{"formula": "EuHP4O12", "sg": "No. 2", "xc": "DFT (r2SCAN)", "magnetic moment [μB per formula unit]": 6.00}
{"formula": "Ni2CeAs2", "sg": "No. 129", "xc": "DFT (r2SCAN)", "magnetic moment [μB per formula unit]": 0.00}
{"formula": "TaAgRb2S4", "sg": "No. 70", "xc": "HSEsol", "magnetic moment [μB per formula unit]": 0.00}
{"formula": "zinc fluorotitanate", "sg": "No. 148", "xc": "r2SCAN+U+rVV10", "magnetic moment [μB per formula unit]": 0.00}
{"formula": "rocksalt lanthanum monoantimonide", "xc": "DFT (r2SCAN)", "magnetic moment [μB per formula unit]": 0.00}
{"formula": "Bi2Sr4Se", "sg": "No. 55", "xc": "DFT (r2SCAN)", "magnetic moment [μB per formula unit]": 0.00}
{"formula": "HfLaCaB3N6", "sg": "No. 2", "xc": "r2SCAN+rVV10", "magnetic moment [μB per formula unit]": 0.00}
{"formula": "Ni3Mn2CoW6", "sg": "No. 99", "xc": "WC", "remark": "another spin order may be lower", "magnetic moment [μB per formula unit]": 3.4}
{"formula": "Sn3InScCs2", "sg": "No. 62", "xc": "DFT (r2SCAN)", "magnetic moment [μB per formula unit]": 0.00}
{"formula": "Sn5Mn6MgGe", "sg": "No. 183", "xc": "DFT (r2SCAN)", "remark": "another spin order may be lower", "magnetic moment [μB per formula unit]": 20.06}
{"formula": "BaCaMn2Bi4", "sg": "P4mm", "xc": "DFT-PBE", "remark": "not the ground state", "magnetic moment [μB per formula unit]": 7.91}
{"formula": "NaC6", "sg": "No. 191", "xc": "DFT (r2SCAN)", "magnetic moment [μB per formula unit]": 0.00}